Computed values

formula, space group, functional, remark, result
Ga5 Ni6 Sc2, "Pm-3, No. 200", r2SCAN, -, density 7.56 g cm⁻³; formation energy ΔE_cp relative to the most competing phases -1 meV/atom; cohesive energy 4.41 eV/atom; N(E_F) 0.62 per eV per atom
amorphous Ta72Si21Ti7 oxide, -, r2SCAN+rVV10, a learned potential made the glass, density 6.05 g cm⁻³
amorphous Zn57In43 oxide, -, r2SCAN+rVV10, a learned potential made the glass, density 6.25 g cm⁻³
Gd1 H2 O2 Y1, "I-42d, No. 122", r2SCAN, -, density 6.17 g cm⁻³; formation energy ΔE_cp relative to the most competing phases 1 meV/atom; cohesive energy 5.54 eV/atom